{"formula": "Ba2LuO3(O2)", "sg": "C2/m, #12", "xc": "r2SCAN meta-GGA", "volume of the unit cell [Å³]": 522.9, "number of atoms in the cell": 32, "volume per atom [Å³]": 16.34}